First-principles data

compound	space group	case	functional	remark	result
Zr4Pd2O	Fd-3m	(311) surface	r²SCAN+rVV10	-	surface energy 2.08 J/m²
La4Si2O7Se3	I41/amd	La vacancy, site 16h at 0 0.01 0.33, in the growth that favours it most	r²SCAN with HSE06 band edges	further charges may be stable	formation energy with Fermi level in mid gap 0.22 eV
BaAl2TeO6	C2/c	-	r2SCAN meta-GGA	-	mean phonon frequency (Ba) 118 cm-1; mean phonon frequency (Al) 459 cm-1; mean phonon frequency (Te) 188 cm-1; mean phonon frequency (O) 438 cm-1
Au2SeS	Cm	-	r²SCAN+rVV10 shifted to the HSE06 gap	-	computed onset above band gap 1.05 eV; onset of direct absorption at 10 per μm 1.78 eV; efficiency of an ideal solar cell 0.5 μm thick by direct absorption 6.4 %